Simulation summary

Q: What does r²SCAN+U give for K2Fe(SO4)2·2H2O [P-1, triclinic]?
A: The average volume of potassium atoms by Bader partitioning is 19.1 Å3, the average volume of iron atoms by Bader partitioning is 9.8 Å3, the average volume of hydrogen atoms by Bader partitioning is 1.7 Å3, the average volume of sulfur atoms by Bader partitioning is 3.6 Å3 and the average volume of oxygen atoms by Bader partitioning is 16.0 Å3.

Task: estimate the r²SCAN+rVV10 result for C4H10Cl2GaN [P21/c].
Answer: average volume of nitrogen atoms by Bader partitioning 12.0 Å3, average volume of hydrogen atoms by Bader partitioning 6.5 Å3, average volume of gallium atoms by Bader partitioning 10.7 Å3, average volume of carbon atoms by Bader partitioning 8.8 Å3 and average volume of chlorine atoms by Bader partitioning 33.9 Å3

Task: estimate the r2SCAN meta-GGA result for InOs2Pa2 [P4/mbm, tetragonal].
Answer: average volume of protactinium atoms by Bader partitioning 19.8 Å3, average volume of osmium atoms by Bader partitioning 22.0 Å3 and average volume of indium atoms by Bader partitioning 21.4 Å3

Q: What does r2SCAN meta-GGA give for Cr2TbSi2 [I4/mmm, tetragonal]?
A: The average volume of terbium atoms by Bader partitioning is 16.8 Å3, the average volume of chromium atoms by Bader partitioning is 13.4 Å3 and the average volume of silicon atoms by Bader partitioning is 20.7 Å3.

Q: What does r2SCAN meta-GGA give for Y2B3C2 [Cmmm]?
A: The average volume of yttrium atoms by Bader partitioning is 14.1 Å3, the average volume of boron atoms by Bader partitioning is 7.6 Å3 and the average volume of carbon atoms by Bader partitioning is 16.8 Å3.

Q: What does r2SCAN meta-GGA give for CuPdCaSi2 [I-4m2, tetragonal]?
A: The average volume of calcium atoms by Bader partitioning is 13.0 Å3, the average volume of palladium atoms by Bader partitioning is 20.5 Å3, the average volume of copper atoms by Bader partitioning is 14.8 Å3 and the average volume of silicon atoms by Bader partitioning is 17.8 Å3.

Task: estimate the r²SCAN+rVV10 result for BiLa2N [P4/nmm, tetragonal].
Answer: average volume of lanthanum atoms by Bader partitioning 22.8 Å3, average volume of bismuth atoms by Bader partitioning 48.9 Å3 and average volume of nitrogen atoms by Bader partitioning 15.3 Å3

Q: What does r2SCAN meta-GGA give for Zn6ZrSc [Amm2, orthorhombic]?
A: The average volume of scandium atoms by Bader partitioning is 11.4 Å3, the average volume of zirconium atoms by Bader partitioning is 15.2 Å3 and the average volume of zinc atoms by Bader partitioning is 16.9 Å3.

Task: estimate the r2SCAN meta-GGA result for NaK2GeF8 [P-1, triclinic].
Answer: average volume of potassium atoms by Bader partitioning 18.5 Å3, average volume of sodium atoms by Bader partitioning 9.2 Å3, average volume of germanium atoms by Bader partitioning 5.5 Å3 and average volume of fluorine atoms by Bader partitioning 15.1 Å3

Q: What does r2SCAN meta-GGA give for AuBaGe [P-6m2, hexagonal]?
A: The average volume of barium atoms by Bader partitioning is 27.9 Å3, the average volume of gold atoms by Bader partitioning is 30.5 Å3 and the average volume of germanium atoms by Bader partitioning is 26.4 Å3.

Task: estimate the r2SCAN meta-GGA result for Sc3AgZn8 [R3m].
Answer: average volume of scandium atoms by Bader partitioning 12.2 Å3, average volume of silver atoms by Bader partitioning 20.9 Å3 and average volume of zinc atoms by Bader partitioning 17.0 Å3

Task: estimate the r²SCAN+rVV10 result for EuBaH2I2 [P4mm, tetragonal].
Answer: average volume of barium atoms by Bader partitioning 26.0 Å3, average volume of europium atoms by Bader partitioning 21.8 Å3, average volume of hydrogen atoms by Bader partitioning 11.5 Å3 and average volume of iodine atoms by Bader partitioning 43.2 Å3

Q: What does r2SCAN meta-GGA give for PrLi3Sb2 [P-3m1, trigonal]?
A: The average volume of lithium atoms by Bader partitioning is 3.9 Å3, the average volume of praseodymium atoms by Bader partitioning is 23.2 Å3 and the average volume of antimony atoms by Bader partitioning is 50.6 Å3.

Task: estimate the r2SCAN meta-GGA result for 2-manganese tetraphosphide.
Answer: average volume of manganese atoms by Bader partitioning 10.0 Å3 and average volume of phosphorus atoms by Bader partitioning 15.6 Å3

Task: estimate the r2SCAN meta-GGA result for ZrHf2 [Cmcm, orthorhombic].
Answer: average volume of hafnium atoms by Bader partitioning 23.7 Å3 and average volume of zirconium atoms by Bader partitioning 20.8 Å3

Task: estimate the r2SCAN meta-GGA result for Ni5ErSi3 [Pnma, orthorhombic].
Answer: average volume of erbium atoms by Bader partitioning 14.1 Å3, average volume of nickel atoms by Bader partitioning 12.4 Å3 and average volume of silicon atoms by Bader partitioning 12.6 Å3

Q: What does r²SCAN+U give for TiPuO5 [C2/m, monoclinic]?
A: The average volume of plutonium atoms by Bader partitioning is 14.3 Å3, the average volume of titanium atoms by Bader partitioning is 6.9 Å3 and the average volume of oxygen atoms by Bader partitioning is 13.8 Å3.

Task: estimate the r2SCAN meta-GGA result for LaYRu2Si4 [Pm].
Answer: average volume of lanthanum atoms by Bader partitioning 21.0 Å3, average volume of yttrium atoms by Bader partitioning 15.8 Å3, average volume of ruthenium atoms by Bader partitioning 20.5 Å3 and average volume of silicon atoms by Bader partitioning 17.3 Å3

Task: estimate the r2SCAN meta-GGA result for scheelite-type dysprosium niobate.
Answer: average volume of dysprosium atoms by Bader partitioning 12.7 Å3, average volume of niobium atoms by Bader partitioning 9.7 Å3 and average volume of oxygen atoms by Bader partitioning 12.9 Å3

Task: estimate the r2SCAN meta-GGA result for La2AgAu6 [P-3m1].
Answer: average volume of lanthanum atoms by Bader partitioning 21.2 Å3, average volume of silver atoms by Bader partitioning 17.8 Å3 and average volume of gold atoms by Bader partitioning 23.4 Å3

Task: estimate the r2SCAN meta-GGA result for TmNdS3 [P21/m, monoclinic].
Answer: average volume of neodymium atoms by Bader partitioning 18.6 Å3, average volume of thulium atoms by Bader partitioning 14.3 Å3 and average volume of sulfur atoms by Bader partitioning 26.9 Å3

Task: estimate the r2SCAN meta-GGA result for stannous tungstate (SnWO4) [P213, cubic].
Answer: average volume of tin atoms by Bader partitioning 21.7 Å3, average volume of tungsten atoms by Bader partitioning 11.6 Å3 and average volume of oxygen atoms by Bader partitioning 16.6 Å3

Task: estimate the r2SCAN meta-GGA result for MnCr2Si6 [C222, orthorhombic].
Answer: average volume of chromium atoms by Bader partitioning 9.9 Å3, average volume of manganese atoms by Bader partitioning 10.4 Å3 and average volume of silicon atoms by Bader partitioning 12.4 Å3

Task: estimate the r2SCAN meta-GGA result for SnV3 [Cmcm, orthorhombic].
Answer: average volume of vanadium atoms by Bader partitioning 12.8 Å3 and average volume of tin atoms by Bader partitioning 23.4 Å3